ilmenite-type NaMgCl$_3$
functional: DFT (r2SCAN)
net moment per formula unit: 0.00 μB

Cs$_2$SiS$_3$ in C2/m
functional: DFT (PBE)
net moment per formula unit: 0.00 μB

ZnFe$_2$Se$_4$ in Fd$\bar{3}$m
functional: DFT (PBEsol)
remark: not the ground state
net moment per formula unit: 2.00 μB

SrPb2 in Pnma
functional: DFT (r2SCAN)
net moment per formula unit: 0.00 μB

Ba2NiNbO6 in Fm-3m
functional: r²SCAN+U
remark: the magnetic order is undecided
net moment per formula unit: 1.0 μB

GdYN$_2$ in P4/mmm
functional: DFT (LDA)
remark: another spin order may be lower
net moment per formula unit: 6.99 μB

Pu$_2$AsP in P4/mmm
functional: BEEF-vdW
remark: another spin order may be lower
net moment per formula unit: 10.00 μB

MgNi in Pm-3m
functional: DFT (r2SCAN)
net moment per formula unit: 0.19 μB

Cr$_3$Nb$_5$VO$_{21}$ in Cm
functional: PBE+U
remark: another spin order may be lower
net moment per formula unit: 6.0 μB

MgSc$_3$GeN$_5$ in Pm
functional: DFT (r2SCAN)
net moment per formula unit: 0.00 μB

tetragonal CsO$_2$
functional: LAK
net moment per formula unit: 1.00 μB

BiFeO$_3$ in Cc
functional: r²SCAN+rVV10
net moment per formula unit: 0.00 μB